PBEsol, with HSE06's band energies gives ZnTbSbO in No. 129 a relative contribution of acoustic phonons to the resistivity for conduction electrons, to the nearest 5 per cent of 15 %, an electron momentum relaxation time of 17 fs, an electron mobility μe along the most favorable axis, from full electron–phonon matrix elements of 31 cm² V⁻¹ s⁻¹, a thermopower magnitude at an electron density of 10¹⁸ cm⁻³ from the same model of 510 μV K⁻¹, a m*_DOS (electrons, HSE06 bands) of 1.59 m_e and a μe ⊥ c (tetragonal, trigonal or hexagonal) of 31 cm² V⁻¹ s⁻¹. DFT-HSE06 predicts that NaCaPbNbO6 in F-43m has a computed smallest valence-to-conduction band gap at the same k-point of 3.700 eV. DFT-r2SCAN predicts that the 193Ir Mössbauer effect in Al2IrSr in No. 63 has an Ir Mössbauer shift δ (w.r.t. Ir metal) of 1.24 mm/s. r2SCAN+rVV10 predicts that Al2MgTe4 in No. 25 has a mean atomic volume of 32 Å³ per atom. r2SCAN shifted to the HSE06 gap predicts that PdCdCsF5 in No. 74 has a direct absorption onset at α = 1 μm⁻¹ of 4.32 eV, a computed absorption threshold measured from the band-gap energy of 1.24 eV, a direct absorption onset at α = 10 μm⁻¹ of 6.08 eV, a direct-transition absorption coefficient α(589 nm) of 0.00 per μm and a photovoltaic efficiency limit of a 0.5 μm film from direct optical transitions of 1.0 %. DFT-r2SCAN gives Zn2Pd in No. 225 (constrained to the PdAl2 lattice) (remark: without LO-TO splitting) an ω_max(Γ) of 179 cm⁻¹. DFT-r2SCAN gives LT-PtTiGe (pressure: 3 GPa) a mean atomic volume of 17 Å³ per atom. SevenNet-l3i5 (machine-learned potential) predicts that CuAsS in Pmn21 has a wavenumber of the lowest-lying optical phonon at the Brillouin zone centre (negative if imaginary) of 68.46 cm⁻¹. sX-LDA gives a (11-20)-oriented surface of LaNaSe2 in No. 166 (d_slab = 13.0 Å) a conduction band minimum below the vacuum level of 2.8 eV. r2SCAN+rVV10, harmonic predicts that Zn2MgTe3 in No. 9 has a DFT (r2SCAN) frequency of the lowest-lying period-doubling lattice mode (imaginary taken as negative) of 33 cm⁻¹, a max. phonon frequency at q = 0 (r2SCAN, without NAC) of 267 cm⁻¹, a r2SCAN-calculated lowest optical vibrational frequency at Γ (minus sign for imaginary modes) of 41 cm⁻¹, a r²SCAN mean phonon frequency of 139 cm⁻¹, a vibrational zero-point energy at the r²SCAN level of 25.8 meV per atom and a band-edge frequency ratio f_upper/f_lower of the first phononic bandgap calculated with r2SCAN (1 if no gap exists) of 1.2. r2SCAN+rVV10 shifted to the HSE06 gap gives BiSb3Te6 in No. 166 an ordinary index no at 589 nm (E ⊥ c) of 5.36 and a refractive index for 589 nm light polarised parallel to the c-axis of 7.38. r2SCAN+rVV10 predicts that ScTe4 in No. 124 has a modulus of rigidity of 21 GPa and an E of 51 GPa. DFT-HSE06 gives BaAsS2 in No. 5 a computed VBM–CBM gap of 2.1 eV. r2SCAN with HSE06 band edges gives the F(Se) defect in CuYOSe in No. 129 (remark: further charges may be stable) a (+1/-1) level relative to the valence band maximum of 1.09 eV and a (+1/-1) level's depth below the conduction band minimum of 1.33 eV. DFT-r2SCAN gives V6GaSb in Pm-3 a mean atoms-in-molecules (AIM) basin volume for V of 12.3 Å3, a mean atoms-in-molecules (AIM) basin volume for Ga of 17.3 Å3 and a mean atoms-in-molecules (AIM) basin volume for Sb of 22.4 Å3. DFT-r2SCAN predicts that ZrK2Se3 in No. 36 has a ΔEf of -1.6 eV atom⁻¹. DFT-r2SCAN predicts that ordered Cs0.5Rb0.5CuF4 in No. 82 has an unsigned quadrupole coupling constant (QCC) of Rb of 2.27 MHz and a highest-frequency Rb NQR line of 1.13 MHz. DFT-HSE06 predicts that the Sn(Ir) defect in IrBa2O4 in No. 139 (1 in every 5 substituted) has a DOS within ~0.4 eV of EF of 0.173 states/eV per atom. BLYP predicts that HfCa2O4 in No. 139 has a computed smallest valence-to-conduction band gap at the same k-point of 3.811 eV. DFT-r2SCAN predicts that Zn2Ni21B20 in No. 139 has a L* value of 73, a redness (a*) of -4, a b* coordinate in CIELAB colour space of 4 and a CIELAB chroma of 6. r2SCAN+rVV10 shifted to the HSE06 gap predicts that Bi2S3 in No. 166 has a refractive index in the long-wavelength limit of 3.52, a high-frequency dielectric constant of 12.4, an index of refraction at 589 nm of 4.43, a long-wavelength refractive-index anisotropy of 0.227, a double refraction for 589 nm light of 0.243 and a direct absorption onset at α = 1 μm⁻¹ of 1.80 eV. Measurements on Bi2S3 (orthorhombic, Pnma) find an electronic permittivity of 10.9. DFT-r2SCAN predicts that PbS in No. 160 has a crystal density of 6.237 g/cc, an average nearest-neighbour interatomic distance of 2.797 angstrom, a lattice parameter a of 4.997 angstrom, a c of 26.51 angstrom and an average distance from the Pb site to its 4 nearest neighbors of 2.868 angstrom. In the lab, PbS (Fm-3m) shows a density of 7.5 g/cm³ (300 K). DFT-r2SCAN gives RaZnCm2S5 in No. 140 a computed band gap including spin-orbit coupling of 1.78 eV. DFT-r2SCAN predicts that PuPa2LiS4 in No. 10 has an electronic density of states N(EF) with SO coupling of 0.54 per eV per atom. DFT-r2SCAN gives ordered Sr0.5Ca0.5CuF4 in No. 82 a ΔEf of -3.0 eV atom⁻¹. DFT-r2SCAN gives Sr2Sc2Si2O in I4/mmm a R(450 nm) of 44 %, a R(550 nm) of 37 %, a R(633 nm) of 37 % and a R(650 nm) of 39 %. DFT-r2SCAN gives Sc2CaSrO5 in No. 12 a magnetic moment per atom of 0.0 Bohr magnetons per atom. r2SCAN shifted to the HSE06 gap gives Ca5P4 in No. 64 a refractive index in the long-wavelength limit of 2.78, a high-frequency dielectric constant of 7.70, an index of refraction at 589 nm of 3.16, a long-wavelength refractive-index anisotropy of 0.047, a double refraction for 589 nm light of 0.108 and a direct absorption onset at α = 1 μm⁻¹ of 1.81 eV. DFT-r2SCAN gives Al5ZnIr6 in No. 65 a dNN(Ir–Al) of 2.57 angstrom and a dNN(Ir–Zn) of 2.60 angstrom. DFT-r2SCAN gives PrEr3S6 in P21/m (at 300 K) a κL,a of 2.6 W m⁻¹ K⁻¹, a lattice contribution to the b-axis thermal conductivity of 4.5 W m⁻¹ K⁻¹ and a κ_lat (c axis) of 3.5 W m⁻¹ K⁻¹. DFT-r2SCAN gives Y5GeSe4 in Immm a mean energy of the filled selenium 4p states measured from the Fermi level of -5.13 eV. AK13 gives ordered CdSe0.5S0.5 in No. 115 (superlattice with 4/4 periodicity) a computed VBM–CBM gap of 2.2 eV.